First-principles data

* VCs2I3F (#71): HSEsol volume 35.5 Å³/atom
* Sc4Ru3Si (P4/mmm): DFT (r2SCAN) states at the Fermi level 0.50 per eV per atom
* ScMgNO (#123), [001] axis strained uniaxially by -1.2%: DFT (r2SCAN) energy relative to the unstrained cell 1.673 meV/atom, uniaxial stress, positive in tension -4.037 GPa
* KGe3As3 (#62): r²SCAN+rVV10 vibrational free energy (50 K) 29 meV/atom, vibrational free energy (100 K) 24 meV/atom, vibrational free energy (200 K) 3 meV/atom, vibrational free energy (298 K) -30 meV/atom, vibrational free energy (600 K) -171 meV/atom, vibrational free energy (1000 K) -419 meV/atom
* ScY3O6 (#206), V_Sc: r²SCAN with HSE06 band edges unpaired electrons (charge +1) 0.00, unpaired electrons (charge 0) 1, unpaired electrons (charge -1) 0.00, unpaired electrons (charge -2) 1, unpaired electrons (charge -3) 0.00
* TeAsCl (#186), ultrathin sheet, 2-layer slab: rVV10 cleavage energy 0.63 J/m2
* Ag3Pt2Sc2Hf (#38): DFT-PBEsol theoretical band gap 0.00 eV
* Bi3SrBa4O12 (#229): DFT (r2SCAN) electrons per atom (filled shells, O 2p) 5.1, band centre from the Fermi level (filled shells, O 2p) -3.51 eV
* CsNbO8P2 (#14): DFT (r2SCAN) mean Bader basin volume (Cs) 37.6 Å³, mean Bader basin volume (Nb) 9.3 Å³, mean Bader basin volume (P) 2.8 Å³, mean Bader basin volume (O) 17.1 Å³
* Ca2Rb3Cl2F5 (#139): DFT (r2SCAN) energy above hull 34 meV/atom, cohesive energy 4.44 eV/atom, density 3.23 g/cm³
* Ir3La5Ba (#187): DFT (r2SCAN) formation energy -0.54 eV/atom
* GaGeTe(0001) covered by CuTe(001): r²SCAN+rVV10 shortest distance across 3.85 Å, interface dipole -0.03 eV
* Mg2SiO4 (Cmc21), (130) surface: DFT (r2SCAN) surface ionization energy 5.56 eV
* ScInO3 (Pnma): DFT (r2SCAN) volume 11.9 Å³/atom
* amorphous O-Al-Si (25 at.% Al and 12.5 at.% Si, balance O), O_i, mean across sites: hybrid DFT (HSE06) (remark: this method missed its lab check; a learned potential made the glass; HSE06 spreads holes too much in silica; only 3 of 6 sites gave a value) vertical level above valence band (charge -2 to -1) 0.66 eV, vertical level below conduction band (charge -2 to -1) 5.07 eV
* M-YTaO4 (C2/c), at 300 K: DFT (r2SCAN) frequency below which heat is carried (50%) 70 cm-1, frequency below which heat is carried (90%) 301 cm-1